beta-NaN3: theory against experiment

### Heat capacity at 300 K
| source | value | notes |
|---|---|---|
| r2SCAN, quasi-harmonic to first order, at constant pressure, with the electrons' part, if any | 74 J/(K mol NaN3) | calculated |
| measured | 76.61 J/(mol K) | heat capacity, 298 K |
| measured | 76.6 J/(mol K) | heat capacity, 298 K |
| measured | 19.1 cal/(mol K) | heat capacity, 273 to 373 K, mean over the temperature range |

### Lattice constant a
| source | value | notes |
|---|---|---|
| r2SCAN | 3.588 Å | calculated |
| HSE06 | 3.676 Å | calculated |
| PBEsol | 3.637 Å | calculated |
| measured | 3.646 Å | β, single crystal, X-ray diffraction |
| measured | 3.63 Å | NaHF2 type, hexagonal axes |

### Formation energy
| source | value | notes |
|---|---|---|
| HSE06 | -0.011 eV/atom | calculated |
| PET-MAD-S 1.6 (machine-learned potential) | -0.183 eV/atom | calculated |
| BLYP+D3(BJ) | -0.376 eV/atom | calculated |
| AM05 | -0.101 eV/atom | calculated |
| the RPA on formation and cohesion (on PBE's orbitals) | 0.04 eV/atom | calculated |
| LDA | -0.322 eV/atom | calculated |
| SevenNet-0 (machine-learned potential) | -0.176 eV/atom | calculated |
| PET-OMAD-S (machine-learned potential) | -0.198 eV/atom | calculated |
| r2SCANh | -0.098 eV/atom | calculated |
| r2SCAN | -0.129 eV/atom | calculated |
| PBE | -0.074 eV/atom | calculated |
| SevenNet-l3i5 (machine-learned potential) | -0.165 eV/atom | calculated |
| MACE-MPA-0+D3(BJ) (machine-learned potential) | -0.268 eV/atom | calculated |
| PBEsol | -0.177 eV/atom | calculated |
| measured | 21.7 kJ/mol, or 0.0562 eV/atom | formation enthalpy, 298.15 K |